Q: What does hybrid DFT (HSE06) give for Sr2Ca2SbAsO (I4mm)?
A: The calculated lowest direct bandgap is 1.62 eV, the calculated SOC-corrected band gap is 1.40 eV and the calculated smallest same-k valence-to-conduction gap with SOC is 1.44 eV.

Task: estimate the DFT (r2SCAN) result for TlDy₂CuS₄ (Cmcm) (remark: 4f levels left out).
Answer: calculated lowest direct bandgap 1.41 eV, calculated SOC-corrected band gap 1.07 eV and calculated smallest same-k valence-to-conduction gap with SOC 1.39 eV

Q: What does hybrid DFT (HSE06) give for Hg3GeSe2F6 (P-3m1)?
A: The calculated lowest direct bandgap is 4.13 eV, the calculated SOC-corrected band gap is 3.79 eV and the calculated smallest same-k valence-to-conduction gap with SOC is 4.15 eV.

Q: What does hybrid DFT (HSE06) give for LiCrV(PO₄)₂F₂ (P1)?
A: The calculated lowest direct bandgap is 2.55 eV.